{"formula": "NbRhSi", "sg": "Pnma", "case": "(001) surface, ending in Rh over Si", "xc": "DFT (r2SCAN)", "isotropic surface stress f (tensile positive) [N/m]": 3.1}
{"formula": "Ni2Zr", "sg": "Cmcm", "xc": "DFT (r2SCAN)", "bandwidth of hyperbolic dispersion [eV]": 0.00, "absorptive part ε2 of the interband dielectric function averaged from 800 to 2500 nm": 49}
{"formula": "PtPdNb6", "sg": "I4/mmm", "xc": "DFT (r2SCAN)", "shortest Nb–Nb bond length [Å]": 2.81, "first-neighbor distance r(Nb–Pd) [Å]": 2.84, "first-neighbor distance r(Nb–Pt) [Å]": 2.84}
{"formula": "LaPtGa2Al", "sg": "Imm2", "xc": "DFT (r2SCAN)", "bare intraband plasma frequency ħω_p [eV]": 4.60, "smallest principal Drude plasma energy ħω_p [eV]": 4.03, "lowest plasmon energy [eV]": 13.70, "Q_LSP (−ε′/ε″) at 633 nm": 0.32, "total solar absorptance of an opaque surface [%]": 40, "visible light transmittance of a 10 nm film [%]": 27}
{"formula": "Bi2La6AsTe3", "sg": "C2/m", "xc": "r2SCAN+rVV10", "principal EFG component Vzz at the Bi site [×10²¹ V/m²]": 3.64, "EFG asymmetry (Bi)": 0.14, "size of the Bi NMR quadrupolar coupling CQ [MHz]": 37.1, "highest zero-field quadrupole resonance frequency of the Bi nuclei [MHz]": 6.18, "principal EFG component Vzz at the As site [×10²¹ V/m²]": -1.34, "EFG asymmetry (As)": 0.62}
{"formula": "Zn8Cu2Ru", "sg": "C2/m", "xc": "DFT (r2SCAN)", "bulk modulus K [GPa]": 127}
{"formula": "Y3O8Se2Cl", "sg": "Pnma", "case": "at 300 K", "xc": "DFT (r2SCAN)", "median free path of the heat carriers [nm]": 16, "median velocity of the phonons responsible for heat conduction [km/s]": 2.3, "median lifetime of heat-carrying phonons [ps]": 7.0}
{"formula": "Ca6Si2O", "sg": "Fm-3m", "case": "p-type conduction", "xc": "r2SCAN + SOC", "remark": "The undoped crystal's own electrons and holes change the coefficient by 10 μV/K or more up to 10¹⁹ per cm³ at 600 K and up to 10²⁰ at 900 K, and the second set's often at heavier doping and lower temperature too. Those values, of which some even have their sign reversed, hang on the gap, and on giving electrons and holes the same relaxation time. r2SCAN usually makes a gap too narrow. HSE06 gives these bands a gap of 0.73 eV", "thermoelectric power at 900 K and a carrier density of 1e+18 cm⁻³ [μV/K]": -221, "thermoelectric power at 900 K and a carrier density of 1e+19 cm⁻³ [μV/K]": -198, "thermoelectric power at 900 K and a carrier density of 1e+20 cm⁻³ [μV/K]": 218, "thermoelectric power at 900 K and a carrier density of 1e+21 cm⁻³ [μV/K]": 220}
{"formula": "AuSbTe", "sg": "P2_1/c", "xc": "r2SCAN+rVV10", "elastic tensor component C46 [GPa]": -6.9}
{"formula": "KYbPS4", "sg": "Pnma", "xc": "r2SCAN+rVV10", "average QTAIM atomic volume of K [Å³]": 21.7, "average QTAIM atomic volume of Yb [Å³]": 16.1, "average QTAIM atomic volume of P [Å³]": 9.9, "average QTAIM atomic volume of S [Å³]": 30.0}
{"formula": "cubic CdS(110) on monoclinic As2Se3(010)", "xc": "r2SCAN+rVV10", "ideal work of separation [J/m^2]": 0.37, "closest atomic contact across the interface [Å]": 3.26, "interface dipole [eV]": 0.46}
{"formula": "Ca3InN3", "sg": "Cmcm", "case": "(010) surface, ending in Ca over Ca2N3", "xc": "DFT (r2SCAN)", "outward relaxation of surface Ca atoms relative to the slab center [Å]": 0.24}
{"formula": "U3Ce2O10", "sg": "P-1", "xc": "r2SCAN+U", "mean atomic volume [Å³/atom]": 13.6}
{"formula": "Ga4ZnPt3Ca2", "sg": "P-4m2", "xc": "DFT (r2SCAN)", "modulus of elasticity in shear [GPa]": 24.2, "Young's modulus (Y) [GPa]": 67.2, "Poisson's ratio ν": 0.39, "mass density [g/cm3]": 8.95, "bulk modulus of elasticity [GPa]": 98.3, "elastic anisotropy (universal index)": 0.22}
{"formula": "OsHoB4", "sg": "Pbam", "case": "189Os Mössbauer spectrum", "xc": "DFT (r2SCAN)", "osmium isomer shift δIS (rel. to Ir-189 source) [mm/s]": 0.12}
{"formula": "1T-HfS2", "sg": "P-3m1", "xc": "r2SCAN+D3(BJ)", "remark": "doubtful: two programs disagree under rev-vdW-DF2", "c-axis lattice thermal conductivity at 300 K [W/(m K)]": 2.974}
{"formula": "Rh5Zr2As", "sg": "Pbam", "xc": "DFT (r2SCAN)", "As 4p electron count per atom (filled states)": 3.4, "centre of gravity of the occupied As 4p states with respect to the Fermi energy [eV]": -5.27}
{"formula": "IrCoMn2Ti2Ge2", "sg": "P-4m2", "xc": "DFT (r2SCAN)", "remark": "metallic, and in good metals electrons carry most of the heat", "B/G ratio": 1.82, "longitudinal speed of sound [km/s]": 6.35, "transverse elastic wave velocity vt [km/s]": 3.58, "average elastic wave velocity vm [km/s]": 3.98, "characteristic Debye temperature Θ [K]": 508, "glass limit of κ_lat [W/(m K)]": 1.4}
{"formula": "Sn5AgSr2", "sg": "I4mm", "xc": "DFT (r2SCAN)", "heat of formation [eV per atom]": -0.35}
{"formula": "Th2Sc2CN3", "sg": "R-3m", "xc": "DFT (r2SCAN)", "mass density [g/cm3]": 8.43, "formation energy with respect to competing phases [meV/atom]": 178, "atomization energy per atom [eV per atom]": 6.70, "DOS at the Fermi level [per eV per atom]": 0.23}
{"formula": "MnCr2SbO8", "sg": "Cmmm", "xc": "r2SCAN+U", "mean atomic volume [Å³/atom]": 10.1}
{"formula": "NbSnBaN3", "sg": "Cc", "xc": "DFT (r2SCAN)", "heat of formation [eV per atom]": -0.77}
{"formula": "Zr2La2O7", "sg": "Fd-3m", "case": "Al_{Zr} center", "xc": "hybrid DFT (HSE06)", "(3+/2+) level relative to the valence band maximum [eV]": 1.31, "(3+/2+) level's depth below the conduction band minimum [eV]": 4.30}
{"formula": "(100) GaAgGeSe4 surface", "sg": "I-4", "case": "top layer half a layer of Se, then half a layer of Se and AgGaGe, from the bulk band edges", "xc": "r2SCAN+rVV10", "surface electron affinity χ [eV]": 4.77}
{"formula": "ZnCd2Sn2Te5", "sg": "R3m", "xc": "HISS+SOC", "calculated lowest direct band-gap energy E_dir [eV]": 1.432}
{"formula": "MnNa2TeO6", "sg": "R3", "case": "spins ferromagnetic", "xc": "TM", "remark": "doubtful: it includes the strain energy of another functional's geometry", "heat of formation [eV per atom]": -1.70}
{"formula": "ordered Ga0.875Al0.125P", "sg": "F-43m", "case": "Cr_{Ga} center, site 4a at 0 0 0", "xc": "r2SCAN with HSE06 band edges", "ZPL energy for hole capture by the -1 charge state [eV]": 1.33, "lattice relaxation energy for hole capture by the -1 charge state [eV]": 0.12, "⟨ħω⟩ (h⁺ capture, initial q = -1) [meV]": 32, "lower-bound Huang-Rhys factor for capture of a hole by the defect with charge -1": 3.8, "classical hole capture barrier from the configuration coordinate diagram (initial charge -1) [eV]": 2.96, "vertical emission energy for radiative hole capture by the -1 state [eV]": 1.20}
{"formula": "Li3NaCs2As2", "sg": "Pm", "xc": "r2SCAN+rVV10", "Cs 5p electron count per atom (filled states)": 5.9, "Cs 5p-band center vs. VBM (occupied states) [eV]": -9.83, "As 4s electron count per atom (filled states)": 1.7, "As 4s-band center vs. VBM (occupied states) [eV]": -9.04, "As 4p electron count per atom (filled states)": 4.9, "As 4p-band center vs. VBM (occupied states) [eV]": -1.01}
{"formula": "(11-20) Ga3CoNa4O8 surface", "sg": "R-3m", "case": "no spin", "xc": "r2SCAN+rVV10", "E_surf [J/m^2]": 2.30}
{"formula": "CaAg4F6", "sg": "P1", "case": "holes", "xc": "HSE06 + SOC", "remark": "The holes are so heavy that they may hop rather than move in bands, which the calculation assumes", "thermoelectric power at 300 K and a carrier density of 1e+18 cm⁻³ [μV/K]": 774, "thermoelectric power at 300 K and a carrier density of 1e+19 cm⁻³ [μV/K]": 575, "thermoelectric power at 300 K and a carrier density of 1e+20 cm⁻³ [μV/K]": 377, "thermoelectric power at 300 K and a carrier density of 1e+21 cm⁻³ [μV/K]": 179}
{"formula": "GaH4Br", "sg": "P1", "xc": "r2SCAN+rVV10", "size of the Br NMR quadrupolar coupling CQ [MHz]": 66.7, "highest zero-field quadrupole resonance frequency of the Br nuclei [MHz]": 33.4}
{"formula": "GeSi2", "sg": "I-4m2", "case": "-1% biaxial strain in the (001) plane", "xc": "hybrid DFT (HSE06)", "calculated VBM–CBM gap [eV]": 1.01}